Task: estimate the r2SCAN+rVV10 shifted to the HSE06 gap result for C13H9BCl3N (P-1).
Answer: refractive index at 589 nm in a direction 49° from the b axis 1.65, n (λ = 589 nm, E at 25° to a) 2.12 and n(589 nm) at 44° from c 2.49

Task: estimate the r2SCAN+U+rVV10 shifted to the HSE06 gap result for K2PbVCl8 (P2/m).
Answer: n(589 nm) at 44° from c 1.99, n (E ∥ b, λ = 589 nm) 2.10 and n (λ = 589 nm, E at 42° to a) 2.30

Q: What does r2SCAN+rVV10 shifted to the HSE06 gap give for IrH7F12 (C2/m)?
A: The n(589 nm) at 31° from c is 1.52, the refractive index at 589 nm in a direction 18° from the b axis is 1.54 and the n (λ = 589 nm, E at 45° to a) is 1.58.

Q: What does r2SCAN+rVV10 shifted to the HSE06 gap give for KAgReCl6 (P-31c)?
A: The refractive index at 589 nm (E ⊥ c) is 1.96 and the refractive index nc at 589 nm is 1.87.

Task: estimate the r2SCAN+rVV10 shifted to the HSE06 gap result for beta′-As2Te3.
Answer: n (E ∥ b, λ = 589 nm) 5.41, n (λ = 589 nm, E at 3° to a) 5.31 and principal refractive index at 589 nm (axis nearly normal to the ab plane) 6.96
In experiments on As2Te3 (phase not stated), the refractive index is 3.8 (film, wavelength 1-8 um).

Task: estimate the r2SCAN+rVV10 shifted to the HSE06 gap result for NaI·2H2O (P-1).
Answer: refractive index at 589 nm in a direction 6° from the b axis 1.65, n (λ = 589 nm, E at 20° to a) 1.68 and principal refractive index at 589 nm (axis nearly normal to the ab plane) 1.69

Task: estimate the r2SCAN+rVV10 shifted to the HSE06 gap result for SnSeS (C2/m).
Answer: RI (589 nm, ⊥ bc plane) 2.90, refractive index nc at 589 nm 3.09 and n (E ∥ b, λ = 589 nm) 3.12

Q: What does r2SCAN shifted to the HSE06 gap give for Tl2MnTe3O12 (R-3m)?
A: The refractive index at 589 nm (E ⊥ c) is 2.18 and the refractive index nc at 589 nm is 2.27.

Task: estimate the r2SCAN shifted to the HSE06 gap result for LaZnPO (R-3m).
Answer: refractive index at 589 nm (E ⊥ c) 3.07 and refractive index nc at 589 nm 3.05

Q: What does r2SCAN+rVV10 shifted to the HSE06 gap give for CsTbCdTe3 (Cmcm)?
A: The refractive index along the a axis at 589 nm is 2.92, the n (E ∥ b, λ = 589 nm) is 2.65 and the refractive index nc at 589 nm is 2.89.

Q: What does r2SCAN shifted to the HSE06 gap give for Ba2RhH5 (I4mm)?
A: The refractive index at 589 nm (E ⊥ c) is 1.91 and the refractive index nc at 589 nm is 2.33.

Q: What does r2SCAN+U shifted to the HSE06 gap give for CaCoTe2O8 (Cmmm)?
A: The refractive index along the a axis at 589 nm is 2.16, the n (E ∥ b, λ = 589 nm) is 1.96 and the refractive index nc at 589 nm is 2.13.